Simulation summary

| Crystal | Space group | Case | Functional | Remark | Work function [eV] | experiment |
|---|---|---|---|---|---|---|
| LiMnAs | P4/nmm | (100) surface, 5.7 Å film | DFT (r2SCAN) | not the ground state | 3.4 | - |
| V3B5As | P-3m1, trigonal | (0001)-oriented surface | DFT (r2SCAN) | - | 5.4 | - |
| β-tungsten diphosphide | - | (010)-oriented surface, t_film = 5.6 Å | AM05 | - | 5.1 | - |
| WTc2Si | Fm-3m, cubic | (110)-oriented surface | r2SCAN+rVV10 | - | 4.8 | - |
| TiPdSi2 | P2_1/m, monoclinic | (010)-oriented surface, t_film = 3.5 Å | BLYP | - | 4.0 | - |
| HfSnS2Se2 | - | 2D slab | hybrid DFT (HSE06) | doubtful: the step to a band edge, which was taken from another method's bands, may not hold here | 6.2 | - |
| ordered InP0.5Sb0.5 | R-3m, rhombohedral | (11-20)-oriented surface, t_film = 8.0 Å | DFT (PBE) | - | 4.1 | - |
| MnP-type platinum silicide | - | (001)-oriented surface, t_film = 9.0 Å | DFT (PBEsol) | - | 4.9 | PtSi (Pnma): work function = 5.4 eV (approximate mid-value of reported values) |
| ordered Zn0.5Cd0.5O | P4/mmm, tetragonal | (110)-oriented surface, t_film = 4.6 Å | PBEsol+D4 | - | 4.7 | - |
| LuOs2Si2 | I4/mmm | (100) surface, 6.2 Å film | DFT (r2SCAN) | - | 4.5 | - |
| Sn3S5Se | - | I replacing S (site 1 of 2) in a sheet, 20% I doping | DFT (PBE) | doubtful | 4.8 | - |
| BaMo3P3 | P6_3/m, hexagonal | (11-20)-oriented surface | DFT (PBE) | - | 4.2 | - |
| AlCu | - | (11-20) film, about 8 Å thick ({110} on the underlying cubic axes) | DFT (PBE) | - | 4.5 | - |
| Ba2InBi | Amm2, orthorhombic | (010)-oriented surface, t_film = 10.6 Å | PW91 | - | 2.8 | - |
| ThTe | Fm-3m | (100) surface | DFT (r2SCAN) | - | 2.9 | - |
| Sc3PbO | Pm-3m, cubic | (110)-oriented surface | DFT (r2SCAN) | - | 3.3 | - |